Calculated properties

With r²SCAN, we obtain for ScAu4Zn2Al (space group R-3m) a distance to the convex hull of 74 meV atom⁻¹, a cohesive energy Ec of 3.48 eV/atom, a DOS(EF) of 0.34 per eV per atom, a γ_bare of 6.40 mJ/(mol K²), a ρ_calc of 12.28 g cm⁻³ and a DFT+SOC formation energy of -0.467 eV/atom.
With r²SCAN, we obtain for Mg2Au4GaSn (space group R-3m) a distance to the convex hull of 95 meV atom⁻¹, a cohesive energy Ec of 3.22 eV/atom, a DOS(EF) of 0.26 per eV per atom, a γ_bare of 4.96 mJ/(mol K²), a ρ_calc of 11.64 g cm⁻³ and a DFT+SOC formation energy of -0.321 eV/atom.
With r²SCAN, we obtain for Ta5V (space group Cmcm) a distance to the convex hull of 77 meV atom⁻¹, a cohesive energy Ec of 7.37 eV/atom, a DOS(EF) of 0.49 per eV per atom, a γ_bare of 6.90 mJ/(mol K²), a ρ_calc of 15 g cm⁻³ and a DFT+SOC formation energy of 0.030 eV/atom.
With r²SCAN, we obtain for Zr–Nb metallic glass (78 at.% Zr and 22 at.% Nb) (remark: a learned potential made the glass) a lattice vibrational entropy at 300 K of 4.82 k_B per atom and a ZPE of 23.9 meV atom⁻¹.
Calculations on Mo3Pb (space group Pm-3n) with PET-OMAD-S (machine-learned potential) yield a lowest zone-centre optic mode frequency (negative when imaginary) of 80.48 1/cm, a directionally averaged linear coefficient of thermal expansion (CTE) at 300 K of 7.543 ×10⁻⁶ K⁻¹, a Grüneisen parameter at 300 K of 2.113, an isobaric heat capacity Cp at T = 300 K of 95.52 J/(mol K) and an entropy at 298.15 K of 130.32 J/(mol K).
With r²SCAN, we obtain for CaY2Zn (space group P4/mmm) a distance to the convex hull of 72 meV atom⁻¹, a cohesive energy Ec of 3.08 eV/atom, a DOS(EF) of 0.53 per eV per atom, a γ_bare of 4.96 mJ/(mol K²) and a ρ_calc of 3.88 g cm⁻³.
Calculations on Y3Mg2Ir2PdZn (space group Amm2) with r²SCAN yield a distance to the convex hull of 3 meV atom⁻¹, a cohesive energy Ec of 4.69 eV/atom, a DOS(EF) of 0.68 per eV per atom, a γ_bare of 14.40 mJ/(mol K²), a ρ_calc of 7.98 g cm⁻³ and a DFT+SOC formation energy of -0.716 eV/atom.
Calculations on PrAg3Te3 (space group R-3) with a learned potential, harmonic, at constant volume, without any electrons' part, on a structure that the potential relaxed and DFT didn't yield a harmonic phonon heat capacity at 298 K calculated with a machine-learned potential of 171.5 J/(mol K).
Calculations on IrNi (space group I41/amd) with PBEsol+DMFT yield an electronic specific heat coefficient of 5.964 mJ/(mol K²).
With PBEsol+DMFT, we obtain for MoVP (space group P-62m) (with the lattice vectors of NbVP) an electronic specific heat coefficient of 8.163 mJ/(mol K²).
Calculations on VPt6Au (space group P4/mmm) with r²SCAN yield a distance to the convex hull of 17 meV atom⁻¹, a cohesive energy Ec of 5.56 eV/atom, a DOS(EF) of 1.05 per eV per atom, a γ_bare of 19.76 mJ/(mol K²), a ρ_calc of 19.33 g cm⁻³ and a DFT+SOC formation energy of -0.273 eV/atom.
Calculations on Y3ScO (space group Pm-3m) with GGA-PBEsol yield a lowest zone-centre optic mode frequency (negative when imaginary) of 142.2 1/cm, a directionally averaged linear coefficient of thermal expansion (CTE) at 300 K of 12.02 ×10⁻⁶ K⁻¹, a Grüneisen parameter at 300 K of 1.432, an isobaric heat capacity Cp at T = 300 K of 122.45 J/(mol K) and an entropy at 298.15 K of 169.60 J/(mol K).